Simulation summary

* Ca8PdAu2 (C2/m): r²SCAN second-order elastic constant C$_{44}$ 7.1 GPa, second-order elastic constant C$_{55}$ 16.6 GPa, second-order elastic constant C$_{66}$ 10.5 GPa, second-order elastic constant C$_{15}$ -4.2 GPa, second-order elastic constant C$_{25}$ 2.4 GPa, second-order elastic constant C$_{35}$ 2.1 GPa
* ScPSe$_2$S$_2$ (P$\bar{1}$, triclinic): r2SCAN+rVV10 second-order elastic constant C$_{44}$ 7.9 GPa, second-order elastic constant C$_{55}$ 10.7 GPa, second-order elastic constant C$_{66}$ 20.0 GPa, second-order elastic constant C$_{14}$ 1.8 GPa, second-order elastic constant C$_{15}$ -4.6 GPa, second-order elastic constant C$_{16}$ -18.3 GPa
* BaBi$_6$O$_4$(AsO$_4$)$_4$ (P$\bar{1}$, triclinic): r²SCAN second-order elastic constant C$_{44}$ 39.0 GPa, second-order elastic constant C$_{55}$ 36.3 GPa, second-order elastic constant C$_{66}$ 23.2 GPa, second-order elastic constant C$_{14}$ 4.0 GPa, second-order elastic constant C$_{15}$ -21.3 GPa, second-order elastic constant C$_{16}$ -0.4 GPa
* La$_4$AgAu$_3$ (Pm, monoclinic): r²SCAN second-order elastic constant C$_{46}$ 0.6 GPa
* Ba$_3$As$_4$O (P2$_1$/c, monoclinic): r2SCAN+rVV10 second-order elastic constant C$_{44}$ 18.4 GPa, second-order elastic constant C$_{55}$ 19.4 GPa, second-order elastic constant C$_{66}$ 17.7 GPa, second-order elastic constant C$_{15}$ 1.3 GPa, second-order elastic constant C$_{25}$ 0.3 GPa, second-order elastic constant C$_{35}$ 0.8 GPa
* ScIn$_2$S$_4$ (Imma, orthorhombic): r²SCAN second-order elastic constant C$_{44}$ 14.9 GPa, second-order elastic constant C$_{55}$ 27.8 GPa, second-order elastic constant C$_{66}$ 13.0 GPa
* Na4MoO5 (P-1): r²SCAN second-order elastic constant C$_{11}$ 121 GPa, second-order elastic constant C$_{12}$ 25.5 GPa, second-order elastic constant C$_{13}$ 21.7 GPa, second-order elastic constant C$_{22}$ 106 GPa, second-order elastic constant C$_{23}$ 31.0 GPa, second-order elastic constant C$_{33}$ 106 GPa
* V$_5$Se$_4$ (C2/m, monoclinic): r²SCAN second-order elastic constant C$_{44}$ 43.7 GPa, second-order elastic constant C$_{55}$ 25.3 GPa, second-order elastic constant C$_{66}$ 40.9 GPa, second-order elastic constant C$_{15}$ -4.1 GPa, second-order elastic constant C$_{25}$ 1.3 GPa, second-order elastic constant C$_{35}$ 16.3 GPa
* Mg$_6$Ag$_5$Au (Cmmm, orthorhombic): r²SCAN second-order elastic constant C$_{11}$ 136 GPa, second-order elastic constant C$_{12}$ 21.5 GPa, second-order elastic constant C$_{13}$ 62.9 GPa, second-order elastic constant C$_{22}$ 135 GPa, second-order elastic constant C$_{23}$ 62.1 GPa, second-order elastic constant C$_{33}$ 99.3 GPa
* CaV$_2$O$_4$ (P2$_1$/m, monoclinic): r2SCAN+U second-order elastic constant C$_{11}$ 243 GPa, second-order elastic constant C$_{12}$ 68.0 GPa, second-order elastic constant C$_{13}$ 83.1 GPa, second-order elastic constant C$_{22}$ 260 GPa, second-order elastic constant C$_{23}$ 61.3 GPa, second-order elastic constant C$_{33}$ 265 GPa
* BaCrAsO$_6$ (P312, trigonal): r2SCAN+U second-order elastic constant C$_{11}$ 244 GPa, second-order elastic constant C$_{12}$ 120 GPa, second-order elastic constant C$_{13}$ 54.3 GPa, second-order elastic constant C$_{33}$ 126 GPa, second-order elastic constant C$_{44}$ 35.9 GPa, second-order elastic constant C$_{15}$ -22.1 GPa
* TaMoIrPt (Pmmm, orthorhombic): r²SCAN second-order elastic constant C$_{11}$ 424 GPa, second-order elastic constant C$_{12}$ 268 GPa, second-order elastic constant C$_{13}$ 201 GPa, second-order elastic constant C$_{22}$ 430 GPa, second-order elastic constant C$_{23}$ 195 GPa, second-order elastic constant C$_{33}$ 519 GPa
* Mo$_6$PtGe (Pm$\bar{3}$, cubic): r²SCAN second-order elastic constant C$_{11}$ 510 GPa, second-order elastic constant C$_{12}$ 149 GPa, second-order elastic constant C$_{44}$ 90.4 GPa
* Mg2Zn2Ga3 (C2/m): r²SCAN second-order elastic constant C$_{44}$ 14.2 GPa, second-order elastic constant C$_{55}$ 23.7 GPa, second-order elastic constant C$_{66}$ 18.9 GPa, second-order elastic constant C$_{15}$ -9.6 GPa, second-order elastic constant C$_{25}$ 18.4 GPa, second-order elastic constant C$_{35}$ -5.6 GPa
* YPtBi (F$\bar{4}$3m, cubic): r2SCAN+rVV10 second-order elastic constant C$_{11}$ 165 GPa, second-order elastic constant C$_{12}$ 69.6 GPa, second-order elastic constant C$_{44}$ 48.2 GPa
* ZrPd$_7$As$_2$ (I4/mmm, tetragonal): r²SCAN second-order elastic constant C$_{11}$ 209 GPa, second-order elastic constant C$_{12}$ 132 GPa, second-order elastic constant C$_{13}$ 142 GPa, second-order elastic constant C$_{33}$ 191 GPa, second-order elastic constant C$_{44}$ 63.3 GPa, second-order elastic constant C$_{66}$ 40.3 GPa
* LaRh$_3$P (I4mm, tetragonal): r²SCAN second-order elastic constant C$_{11}$ 230 GPa, second-order elastic constant C$_{12}$ 114 GPa, second-order elastic constant C$_{13}$ 143 GPa, second-order elastic constant C$_{33}$ 213 GPa, second-order elastic constant C$_{44}$ 42.2 GPa, second-order elastic constant C$_{66}$ 77.4 GPa
* Pt$_5$CuZn$_4$ (P4/mmm, tetragonal): r²SCAN second-order elastic constant C$_{11}$ 322 GPa, second-order elastic constant C$_{12}$ 117 GPa, second-order elastic constant C$_{13}$ 178 GPa, second-order elastic constant C$_{33}$ 225 GPa, second-order elastic constant C$_{44}$ 90.7 GPa, second-order elastic constant C$_{66}$ 63.9 GPa
* LaC (C2/m): r2SCAN+rVV10 second-order elastic constant C$_{11}$ 99.2 GPa, second-order elastic constant C$_{12}$ 28.3 GPa, second-order elastic constant C$_{13}$ 21.0 GPa, second-order elastic constant C$_{22}$ 74.2 GPa, second-order elastic constant C$_{23}$ 14.2 GPa, second-order elastic constant C$_{33}$ 44.5 GPa
* Ag2Ni3F8 (C2/m): r2SCAN+U second-order elastic constant C$_{46}$ 0.1 GPa
* HfZr$_5$N$_6$ (C2/m, monoclinic): r²SCAN second-order elastic constant C$_{11}$ 464 GPa, second-order elastic constant C$_{12}$ 150 GPa, second-order elastic constant C$_{13}$ 182 GPa, second-order elastic constant C$_{22}$ 467 GPa, second-order elastic constant C$_{23}$ 181 GPa, second-order elastic constant C$_{33}$ 432 GPa
* C14H20N2O10 (P-1): r2SCAN+rVV10 second-order elastic constant C$_{45}$ -1.6 GPa, second-order elastic constant C$_{46}$ -0.9 GPa, second-order elastic constant C$_{56}$ 4.4 GPa
* Ag5Hg4P8Cl5 (C2/m): r²SCAN second-order elastic constant C$_{46}$ 1.5 GPa
* Ba$_2$Al$_3$O$_6$F (P$\bar{1}$, triclinic): r²SCAN second-order elastic constant C$_{45}$ 4.6 GPa, second-order elastic constant C$_{46}$ -2.1 GPa, second-order elastic constant C$_{56}$ 0.6 GPa
* MgRhPtGa (F$\bar{4}$3m, cubic): r²SCAN (remark: elastically unstable) second-order elastic constant C$_{11}$ 148 GPa, second-order elastic constant C$_{12}$ 188 GPa, second-order elastic constant C$_{44}$ 93.5 GPa
* Sc$_2$Nb$_3$C$_4$ (C2/m, monoclinic): r²SCAN second-order elastic constant C$_{46}$ -11.7 GPa
* Cu$_2$HgGeSe$_3$S (Cm, monoclinic): r²SCAN second-order elastic constant C$_{46}$ -0.4 GPa
* C$_{15}$H$_{12}$O$_2$S (P$\bar{1}$, triclinic): r2SCAN+rVV10 second-order elastic constant C$_{44}$ 6.7 GPa, second-order elastic constant C$_{55}$ 7.9 GPa, second-order elastic constant C$_{66}$ 7.1 GPa, second-order elastic constant C$_{14}$ 0.0 GPa, second-order elastic constant C$_{15}$ -4.8 GPa, second-order elastic constant C$_{16}$ 1.6 GPa
* Ca$_2$BiVO$_6$ (Cmc2$_1$, orthorhombic): r²SCAN second-order elastic constant C$_{11}$ 139 GPa, second-order elastic constant C$_{12}$ 26.4 GPa, second-order elastic constant C$_{13}$ 52.6 GPa, second-order elastic constant C$_{22}$ 85.3 GPa, second-order elastic constant C$_{23}$ 47.8 GPa, second-order elastic constant C$_{33}$ 188 GPa
* Sr4MnF10 (I4/m): r2SCAN+U second-order elastic constant C$_{16}$ 7.9 GPa
* Bi2(SO4)(TeO3)2 (C2/c): r²SCAN second-order elastic constant C$_{46}$ -10.8 GPa
* Er5Ni3Al3Ge4 (Pmmn): r²SCAN second-order elastic constant C$_{11}$ 198 GPa, second-order elastic constant C$_{12}$ 83.8 GPa, second-order elastic constant C$_{13}$ 64.4 GPa, second-order elastic constant C$_{22}$ 189 GPa, second-order elastic constant C$_{23}$ 55.7 GPa, second-order elastic constant C$_{33}$ 193 GPa